When GaPdSi₂Sr [No. 119] is calculated with DFT (r2SCAN), the V_zz(Sr) is 0.77 ×10²¹ V/m², the EFG asymmetry parameter η at the Sr site is 0.00, the absolute value of eQV_zz/h at the strontium nucleus is 5.69 MHz, the highest NQR transition frequency for Sr is 0.948 MHz, the V_zz(Pd) is -4.84 ×10²¹ V/m² and the EFG asymmetry parameter η at the Pd site is 0.00.
When CoO₈V₃ [No. 1] is calculated with r²SCAN+U, the V_zz(Co) is -0.51 ×10²¹ V/m², the EFG asymmetry parameter η at the Co site is 0.50, the absolute value of eQV_zz/h at the cobalt nucleus is 5.20 MHz and the highest NQR transition frequency for Co is 1.09 MHz.
We ran DFT (r2SCAN) on 3R-AgO₂Sc and found that its V_zz(O) is 5.55 ×10²¹ V/m², its EFG asymmetry parameter η at the O site is 0.00, its absolute value of eQV_zz/h at the oxygen nucleus is 3.43 MHz and its highest NQR transition frequency for O is 1.03 MHz.
When Br₆InKTh [No. 163] is calculated with r²SCAN+rVV10, the V_zz(K) is 0.74 ×10²¹ V/m², the EFG asymmetry parameter η at the K site is 0.00, the absolute value of eQV_zz/h at the potassium nucleus is 1.08 MHz, the highest NQR transition frequency for K is 0.539 MHz, the V_zz(In) is 1.69 ×10²¹ V/m² and the EFG asymmetry parameter η at the In site is 0.00.
We ran DFT (r2SCAN) on AlMgSc [No. 194] and found that its V_zz(Sc) is -1.61 ×10²¹ V/m², its EFG asymmetry parameter η at the Sc site is 0.00, its absolute value of eQV_zz/h at the scandium nucleus is 8.58 MHz, its highest NQR transition frequency for Sc is 1.84 MHz, its V_zz(Mg) is 0.01 ×10²¹ V/m² and its V_zz(Al) is -0.44 ×10²¹ V/m².
We ran DFT (r2SCAN) on Ca₃CrN₃ [No. 63] and found that its V_zz(Cr) is 7.00 ×10²¹ V/m², its EFG asymmetry parameter η at the Cr site is 0.09, its absolute value of eQV_zz/h at the chromium nucleus is 25.4 MHz and its highest NQR transition frequency for Cr is 12.7 MHz.
We ran DFT (r2SCAN) on P₃S₂SbSc₆ [No. 12] and found that its V_zz(Sb) is -2.16 ×10²¹ V/m², its EFG asymmetry parameter η at the Sb site is 0.60, its absolute value of eQV_zz/h at the antimony nucleus is 28.3 MHz, its highest NQR transition frequency for Sb is 8.02 MHz, its V_zz(S) is -0.73 ×10²¹ V/m² and its EFG asymmetry parameter η at the S site is 0.24.
When Ag₂Mg₃Y₃ [No. 189] is calculated with DFT (r2SCAN), the V_zz(Ag) is 5.89 ×10²¹ V/m² and the EFG asymmetry parameter η at the Ag site is 0.00.
We ran DFT (r2SCAN) on CoCuNi₃ [No. 160] and found that its V_zz(Co) is 2.61 ×10²¹ V/m², its EFG asymmetry parameter η at the Co site is 0.00, its absolute value of eQV_zz/h at the cobalt nucleus is 26.5 MHz, its highest NQR transition frequency for Co is 5.69 MHz, its V_zz(Cu) is -0.20 ×10²¹ V/m² and its EFG asymmetry parameter η at the Cu site is 0.00.
When Ag₆Mg₂Sn [No. 12] is calculated with DFT (r2SCAN), the V_zz(Mg) is 0.21 ×10²¹ V/m², the EFG asymmetry parameter η at the Mg site is 0.23, the absolute value of eQV_zz/h at the magnesium nucleus is 0.995 MHz, the highest NQR transition frequency for Mg is 0.295 MHz, the V_zz(Sn) is 6.86 ×10²¹ V/m² and the EFG asymmetry parameter η at the Sn site is 0.44.
We ran DFT (r2SCAN) on CaC2-type yttrium dicarbide and found that its V_zz(Y) is -12.9 ×10²¹ V/m², its EFG asymmetry parameter η at the Y site is 0.00, its V_zz(C) is -5.91 ×10²¹ V/m² and its EFG asymmetry parameter η at the C site is 0.00.
We ran DFT (r2SCAN) on PdGaCrO6 [P42nm] and found that its V_zz(Ga) is -2.35 ×10²¹ V/m², its EFG asymmetry parameter η at the Ga site is 0.47, its absolute value of eQV_zz/h at the gallium nucleus is 9.70 MHz, its highest NQR transition frequency for Ga is 5.03 MHz, its V_zz(Cr) is 8.07 ×10²¹ V/m² and its EFG asymmetry parameter η at the Cr site is 0.47.
When Hf4CNS2 [P-3m1] is calculated with DFT (r2SCAN), the V_zz(C) is 0.45 ×10²¹ V/m², the EFG asymmetry parameter η at the C site is 0.00, the V_zz(N) is -0.15 ×10²¹ V/m², the EFG asymmetry parameter η at the N site is 0.00, the absolute value of eQV_zz/h at the nitrogen nucleus is 0.075 MHz and the highest NQR transition frequency for N is 0.056 MHz.
When AgNi₂Ti₂ [No. 127] is calculated with DFT (r2SCAN), the V_zz(Ti) is -2.83 ×10²¹ V/m², the EFG asymmetry parameter η at the Ti site is 0.76, the absolute value of eQV_zz/h at the titanium nucleus is 16.9 MHz, the highest NQR transition frequency for Ti is 3.40 MHz, the V_zz(Ni) is 4.15 ×10²¹ V/m² and the EFG asymmetry parameter η at the Ni site is 0.21.
We ran r²SCAN+rVV10 on C₁₃H₁₃Cl₂NO [No. 4] and found that its V_zz(O) is -23.7 ×10²¹ V/m², its EFG asymmetry parameter η at the O site is 0.86, its absolute value of eQV_zz/h at the oxygen nucleus is 14.6 MHz, its highest NQR transition frequency for O is 3.96 MHz, its V_zz(N) is -13.4 ×10²¹ V/m² and its EFG asymmetry parameter η at the N site is 0.67.
We ran DFT (r2SCAN) on Cd₂HfO₆Pb [No. 146] and found that its V_zz(Pb) is 4.04 ×10²¹ V/m², its EFG asymmetry parameter η at the Pb site is 0.00, its V_zz(Hf) is 3.38 ×10²¹ V/m², its EFG asymmetry parameter η at the Hf site is 0.00, its absolute value of eQV_zz/h at the hafnium nucleus is 275 MHz and its highest NQR transition frequency for Hf is 59.0 MHz.